Simulation summary

Q: What does GGA-PBE give for half-Heusler ZrPdPb?
A: The magnetic moment is 0.0 μ_B/atom.

Task: estimate the r²SCAN result for ScPtSi (space group Pnma).
Answer: magnetic moment 0.0 μ_B/atom

Q: What does GGA-PBEsol give for ThBeSi (space group I4_1md)?
A: The magnetic moment is 0.0 μ_B/atom.

Q: What does GGA-PBEsol give for KSrRh4B4 (space group P4/mmm)?
A: The magnetic moment is 0.0 μ_B/atom.

Task: estimate the HSEsol result for Cs2PdCl6 (space group Fm-3m).
Answer: magnetic moment 0.0 μ_B/atom

Task: estimate the r²SCAN result for TiAl2 (space group I4/mmm).
Answer: magnetic moment 0.0 μ_B/atom

Q: What does r²SCAN give for FeAs (space group P4/nmm)?
A: The magnetic moment is 0.0 μ_B/atom.

Task: estimate the HSE result for Ba2ZrO3(O2) (space group Cm).
Answer: magnetic moment 0.0 μ_B/atom

Task: estimate the r2SCAN+rVV10 result for Be(BF4)F (space group P2_1).
Answer: magnetic moment 0.0 μ_B/atom

Q: What does GGA-PBE give for C49 TiSi2 (space group Cmcm)?
A: The magnetic moment is 0.0 μ_B/atom.

Q: What does GGA-PBE give for LaMg3 (space group Fm-3m)?
A: The magnetic moment is 0.0 μ_B/atom.

Q: What does r2SCAN+rVV10 give for CsPbI3 (space group P63/mmc)?
A: The magnetic moment is 0.0 μ_B/atom.

In the lab, NdRu2Si2 (phase not stated) shows a saturation moment per atom of 0.56 μB (along c, 4.2 K, magnetization curves).
Task: estimate the r²SCAN result for NdRu2Si2 (space group I4/mmm) (remark: 4f moments left out).
Answer: magnetic moment 0.0 μ_B/atom

Q: What does r²SCAN give for ThSiO4 (space group I41/amd)?
A: The magnetic moment is 0.0 μ_B/atom.

Task: estimate the HSEsol result for Na3As (space group P6_3/mmc).
Answer: magnetic moment 0.0 μ_B/atom

Q: What does GGA-PBEsol give for Y4Zr3O12 (space group P-1)?
A: The magnetic moment is 0.0 μ_B/atom.

Q: What does r²SCAN give for LiLa2IrO6 (space group P21/c)?
A: The magnetic moment is 0.0 μ_B/atom.

Task: estimate the r2SCAN+rVV10 result for LuScTeO6 (space group P312).
Answer: magnetic moment 0.0 μ_B/atom

Q: What does r2SCAN+rVV10 give for Ra3SnS4 (space group Cmc2_1)?
A: The magnetic moment is 0.0 μ_B/atom.

Q: What does r²SCAN give for K2LiNbO4 (space group I-4)?
A: The magnetic moment is 0.0 μ_B/atom.

Task: estimate the r2SCAN+rVV10 result for LiBiMgCl6 (space group P312).
Answer: magnetic moment 0.0 μ_B/atom

Q: What does r2SCAN+U give for Rb2UTcO6 (space group Fm-3m)?
A: The magnetic moment is 0.0 μ_B/atom.

Q: What does r2SCAN+rVV10 give for ZnAl2SiP4 (space group I-42m)?
A: The magnetic moment is 0.0 μ_B/atom.

Task: estimate the r2SCAN+U result for Mg3NiO4 (space group Pm-3m).
Answer: magnetic moment 0.0 μ_B/atom